First-principles data

At the r2SCAN level, Ca2MgN2 [No. 14] shows an electronic dielectric constant of 5.45, an ε_ionic of 7.67, a refractive index (RI) of 2.33, a birefringence δ of 0.137, a below-bandgap Fresnel reflectance of 0.160 and an electronic contribution to the polarizability of 11.2 Å³ per formula unit. At the r2SCAN+U level, SrGaMoO5 [No. 15] shows a modulus of the gallium nuclear quadrupole coupling e²Qq/h of 16.9 MHz, a highest-frequency Ga NQR line of 8.81 MHz, a principal EFG component V_zz at the Mo site of -12.9 ×10²¹ V/m², an EFG asymmetry parameter η at the Mo site of 0.59, a modulus of the molybdenum nuclear quadrupole coupling e²Qq/h of 6.87 MHz and a highest-frequency Mo NQR line of 1.94 MHz. According to r2SCAN, Ca2Au5Zn4 [Immm] has an unscreened Drude ħω_p of 4.70 eV, a lowest unscreened intraband plasma energy over electric-field directions of 3.55 eV, a position of the lowest plasmon resonance of 8.56 eV, a plasmonic figure of merit −ε′/ε″ at 633 nm of 1.2, a solar absorptance α_s (opaque) of 29 % and a fraction of daylight transmitted by a 10-nm-thick film of 38 %. At the r2SCAN level, ZnCr2Se2S2 [F-43m] (at 600 K) shows a 3rd-order/2nd-order force ratio in percent for thermal displacements with classical statistics of 24, a percent 4-phonon contribution to τ⁻¹ of heat-carrying phonons of 9 and a wave-like tunneling share of κ_L in percent of 4. At the SevenNet-l3i5 (machine-learned potential) level, HfZr2 [P6/mmm] (-0.5% biaxial strain in the (0001) plane) shows a lowest zone-center optical phonon frequency (negative if imaginary) of 35.06 cm⁻¹. At the r2SCAN level, Sc4Fe [No. 87] (+3% [001] uniaxial strain) shows a DOS near E_F (about ±0.2 eV) of 0.952 states/eV per atom, a strain energy of 7.317 meV atom⁻¹ and a tension-positive uniaxial stress of 3.478 GPa. At the r2SCAN level, BaNb3O7N [No. 8] shows an E_above_hull of 102 meV atom⁻¹, an E_coh of 6.57 eV per atom and a density of 5.00 g/cm3. At the r2SCAN level, Ga2TiO5 [No. 62] shows an E_f of -2.47 eV per atom. At the r2SCAN+rVV10 level, CsKTl2Cl4 [No. 10] shows a modulus of the potassium nuclear quadrupole coupling e²Qq/h of 0.671 MHz and a highest-frequency K NQR line of 0.373 MHz. At the r2SCAN+rVV10 level, the (132) surface of BiS2 [Cmc21] shows an E_surf of 0.49 J/m². At the r2SCAN+rVV10 level, Sb substituting for Ge (site 3 of 4) in Ge7Si3 [I-4m2] (1 in 21) (remark: doubtful: it includes the strain energy of another functional's geometry) shows a substitution energy of 1.15 eV. At the r2SCAN+rVV10 level, BeTiO3 [R-3c] shows a V/N of 9.0 A^3/atom. At the r2SCAN with HSE06 band edges level, a Co atom occupying a Mg lattice site in calcium magnesium nitride [No. 164] shows a zero-phonon line for electron capture in charge state +1 of 2.41 eV, a reorganization energy for electron capture by the q = +1 defect of 0.99 eV, a ⟨ħω⟩ (e⁻ capture, initial q = +1) of 50 meV, a lower limit of the Huang-Rhys parameter for electron capture at q = +1 of 19.6 and a peak photon energy emitted if electron capture by the +1 charge state is radiative of 1.43 eV. At the PBEsol level, Pb2TiSnO6 [No. 25] shows an electron effective mass m* of 0.59 m₀. At the r2SCAN+rVV10 level, CsGdCdS3 [No. 63] shows a mean atomic spin moment of gadolinium including its induced spin density of 7 μB. At the PBEsol+DMFT level, Rh2CuAl [Fm-3m] shows a largest local d moment surviving at long times in the paramagnet of 0.100 μB, a maximum short-time (τ = 0) d-shell moment of 1.147 μB and an effective mass enhancement of 1.143. At the vdW-DF3-opt2 level, IrRh2Pt12 [No. 87] (under 5 GPa) shows a V/N of 14.8 A^3/atom. At the r2SCAN level, AuVS2 [No. 166] shows a B/G of 2.47, a speed of sound (longitudinal) of 4.14 km s⁻¹, a transverse speed of sound of 2.12 km s⁻¹, a mean sound speed of 2.38 km s⁻¹, a Debye temperature θ_D of 266 K and a κ_L,min of 0.66 W/m·K. At the r2SCAN+DMFT at 600 K with U = 6.5 eV and a fixed double counting, paramagnetic level, Mn3Al4Si2 [No. 5] (u: 6.5, double counting: fixed, bands: r2scan, kelvin: 600) shows an energy gap from paramagnetic DMFT of 0.0 eV, a largest long-lived local moment of the paramagnet along a single axis from dynamical mean-field theory of 0.74 μB and a largest instantaneous local magnetic moment along one axis from DMFT of 1.99 μB. According to r2SCAN, HfZr3Sn2N2 [P3m1] has a λ at the reflectance dip of 650 nm and a reflectance at the dip of 50 %. According to r2SCAN, SmPdCd [No. 189] has an incompressibility of 86 GPa. At the r2SCAN+rVV10 level, Bi3Sb2Te2 [No. 12] shows an Im ε_inter at ħω = 3 eV of 19 and an Im ε_inter at ħω = 5 eV of 6.0. According to HSE06, a neutral Ni-on-Mn antisite defect in Mn2FePt2Ni7 [No. 65] (24-atom cell, μ_i = μ_i(pure element)) (remark: doubtful: it includes the strain energy of another functional's geometry) has an E_f of 0.87 eV. According to r2SCAN+U+rVV10, CuCoBrCl3 [No. 1] has an electron m* at 16° relative to [011] of 3.8 m₀, a m_e* (15° from a*) of 8.2 m₀ and an electron effective mass at 15° from the c axis of 8.4 m₀.